Simulation summary

At the RPBE level, AsLiSr in Pnma shows an adsorption energy of NH by RPBE of 0.90 eV.